When Al3Cu3Ag2Ni2 (Cm) (under 12 GPa) is calculated with LDA, the electronic density of states near the Fermi level (within about 0.2 eV) is 0.365 states/eV per atom.
When Ga3In3Sb5P (Cm) is calculated with GGA-PBEsol, the K0 is 49 GPa.
We ran r2SCAN+D4 on IrSb2 (P-1) and found that its current spin polarization P (majority minus minority) is 0.00 %, its r.m.s. velocity on the Fermi surface is 4.81 10⁵ m/s, its lowest intraband plasma frequency over all polarization directions is 1.52 eV, its Drude plasma energy (maximum over directions) is 2.45 eV, its product of bulk resistivity and electron mean free path is 62.4 10⁻¹⁶ Ω m² and its ρ × λ (best axis) is 47.9 10⁻¹⁶ Ω m².
We ran r2SCAN+rVV10 on KLiNp2Br8 (P-1) and found that its magnetization M is 0.67 Bohr magnetons per atom.
When SnIn5Mg (P4/mmm) is calculated with r²SCAN, the avg. Bader vol. (Mg) is 8.6 Å³, the avg. Bader vol. (In) is 29.1 Å³ and the avg. Bader vol. (Sn) is 31.6 Å³.
When CaSi2 (C12, R-3m) is measured, the formation enthalpy is -151 kJ/mol (298 K). When CaSi2 (I41/amd) is calculated with r²SCAN, the heat of formation is -0.41 eV/atom.
When a Zn_Ga center (site 3 of 3) in Ga5InAs6 (P-4m2) (1/20 substitution) is calculated with HSE, the substitution energy E_sub is 0.94 eV.
When Ir2TaZrCa (I-4m2) is calculated with r²SCAN, the EFG Vzz (Ca) is 1.72 ×10²¹ V/m², the ηQ(Ca) is 0.00, the Ca NQCC (absolute value) is 1.70 MHz, the highest Ca NQR frequency is 0.364 MHz, the EFG Vzz (Zr) is 11.8 ×10²¹ V/m² and the ηQ(Zr) is 0.00.
We ran r²SCAN on Zn3Au8Ba3 (C2/m) and found that its D(EF) is 0.33 per eV per atom.
When C10H12ClNO3 (P21) is calculated with r2SCAN+rVV10 shifted to the HSE06 gap, the direct absorption onset at α = 1 μm⁻¹ is 4.75 eV, the computed energy difference ΔE (absorption onset minus band gap) is 0.00 eV, the direct absorption onset at α = 10 μm⁻¹ is 5.31 eV, the 589 nm absorption coefficient due to k-conserving transitions is 0.00 per μm and the limiting efficiency of a 0.5-micrometre-thick solar cell based on the direct absorption spectrum is 0.0 %.
We ran HSE on CuCeFr2Cl6 (Fm-3m) and found that its size of the largest magnetic moment inside any cerium atomic sphere is 0.98 μB.
We ran r²SCAN on NiZr5 (Cm) and found that its ⟨q_Bader⟩(Zr) is 0.34 e and its ⟨q_Bader⟩(Ni) is -1.68 e.
When Cu2ZnGeTe2S2 (Fmm2) (at 300 K) is calculated with r²SCAN, the lattice thermal conductivity κL is 5.7 W m⁻¹ K⁻¹, the isotopically pure lattice thermal conductivity is 5.8 W m⁻¹ K⁻¹, the lattice thermal conductivity κL for 100 nm grains is 2.9 W m⁻¹ K⁻¹, the lattice thermal diffusivity is 3.3 mm²/s, the volumetric heat capacity at constant volume is 1.72 MJ/(m³ K) and the specific-heat-weighted anharmonic phonon linewidth in percent of frequency is 2.6.
We ran HSE on HfFe4Si3 (P4/mmm) ((001)-plane biaxial strain: -3%) and found that its lowest q = 0 optical phonon frequency ν_opt (minus sign if imaginary) is 177.2 1/cm.
We ran r2SCAN+rVV10 on SnAlAgTe4 (I-4) and found that its hole conductivity effective mass (directional harmonic mean) is 0.251 mₑ.
We ran r²SCAN on Ti3Bi2Sm2O12 (I4/mmm) and found that its effective mass of electrons in the (001) plane is 0.46 mₑ.
When B on Si's site next to Ti on Hf's site in HfSiO4 (I41/amd) is calculated with HSE (remark: the host may rearrange around B_Si–Ti_Hf(+1)), the total magnetisation (charge state +1) is 2 μB.
When Ru-99 Mossbauer data on Bi4RuBr2 (C2/m) is calculated with r2SCAN+rVV10, the Ru Mössbauer isomer shift with respect to ruthenium metal is -0.55 mm/s, the Ru quadrupole coupling constant is -0.26 mm/s, the EFG Vzz (Ru) is -3.37 ×10²¹ V/m² and the ηQ(Ru) is 0.53.
We ran HSE on InV3O9 (C2/c) and found that its minimum direct CB1–CB2 splitting near the CBM (HSE06, up to 5 eV) is 0.12 eV.
When PaZrSe4 (C2/m) is calculated with r2SCAN+rVV10, the minimum Zr–Se interatomic distance is 2.69 Å and the minimum Pa–Se interatomic distance is 2.82 Å.
We ran GGA-PBEsol on Ag2LiPd3O6 (P2/m) and found that its electronic density of states near the Fermi level (within about 0.4 eV) is 0.374 states/eV per atom, its Hill-averaged shear modulus GH is 21.33 GPa, its modulus of elasticity (Hill average) is 60.51 GPa, its Poisson's ratio from the Hill-averaged bulk and shear moduli is 0.418, its longitudinal sound speed in the polycrystalline material is 4.630 km/s and its aggregate shear-wave velocity VS is 1.734 km/s.
When an ultrathin sheet of MoWS2Se2 (C2/m) (2-layer slab) is calculated with r2SCAN+D3(BJ), the cleavage energy Ecl is 0.46 J m-2.
When Ag2CuSc8 (C2/m) is calculated with r²SCAN, the heat of formation is -0.12 eV/atom.
When a-Y0.38Al0.34Hf0.28O0.753N0.591 is calculated with r2SCAN+rVV10 (remark: a learned potential made the glass), the vibrational specific heat (harmonic, T = 100 K) is 0.151 kJ/(kg K), the vibrational specific heat (harmonic, T = 150 K) is 0.231 kJ/(kg K), the vibrational specific heat (harmonic, T = 200 K) is 0.295 kJ/(kg K), the vibrational specific heat (harmonic, T = 250 K) is 0.344 kJ/(kg K), the vibrational specific heat (harmonic, T = 300 K) is 0.381 kJ/(kg K) and the vibrational specific heat (harmonic, T = 400 K) is 0.428 kJ/(kg K).
We ran r²SCAN on AlGa2Ti3 (Cmmm) and found that its optical dielectric constant (real part, 633 nm) is 2.1 and its absorptive part ε2 of the complex permittivity for 633 nm light is 17.
We ran r²SCAN on V2CuO6 (P-1) and found that its ratio of bulk to shear moduli (K/G) is 1.41, its longitudinal sound velocity is 4.58 km/s, its transverse elastic wave velocity vt is 2.76 km/s, its Debye velocity is 3.05 km/s, its θD is 394 K and its minimum lattice thermal conductivity κ_min is 1.1 W m⁻¹ K⁻¹.
When orthorhombic SiSe2 (Ibam) is calculated with r2SCAN+rVV10, the √⟨u²⟩ per Cartesian component for Si at 0 K is 0.053 Å and the √⟨u²⟩ per Cartesian component for Se at 0 K is 0.052 Å.
We ran HSE on InAuSr2 (Amm2) and found that its volume per atom is 33.3 A^3/atom.
When La8SiGe7 (Cm) is calculated with r²SCAN, the ρ_calc is 6.345 g/cm³, the avg. NN distance rNN is 2.918 Å, the a-axis lattice constant is 12.25 Å, the b is 8.220 Å, the c-axis length is 9.250 Å and the lattice angle β of the conventional cell is 112.2 deg.
When Sn2ZnHgSb4 (I-4) is calculated with r2SCAN+rVV10, the stiffness coefficient c16 is 0.1 GPa.
When SnZn4Pt3Sr2 (P-4m2) is calculated with r²SCAN, the intensity reflection coefficient at 450 nm is 56 %, the intensity reflection coefficient at 550 nm is 62 %, the intensity reflection coefficient at 633 nm is 61 % and the intensity reflection coefficient at 650 nm is 60 %.
We ran r2SCAN+rVV10 on Ag3Cr(NH3)6(CN)6·2H2O (P-1) and found that its O NQCC (absolute value) is 8.80 MHz and its highest O NQR frequency is 2.40 MHz.